{"formula": "Co4SnGe7", "sg": "P-43m", "xc": "DFT-r2SCAN", "formation energy [eV/atom]": 0.02}
{"formula": "Co3PdNi6", "sg": "P21/m", "xc": "DFT-PBEsol", "average volume per atom [A^3/atom]": 10.9}
{"formula": "tetragonal Hf₂TiZrO₈ (hafnium titanium zirconium oxide)", "sg": "I4̄, #82", "case": "point defect Vac_Ti (q = 0), periodic cell with 48 atoms", "xc": "r2SCAN+D3(BJ)-ATM", "net magnetic moment of the simulation cell (spin only) [μB]": 4, "largest local spin magnetic moment μ_spin [μB]": 0.752}
{"formula": "C2F6Br5SeTa", "sg": "Cmc21", "xc": "rVV10", "remark": "without LO-TO splitting", "highest phonon wavenumber at q = 0 (without LO–TO splitting) [1/cm]": 1124}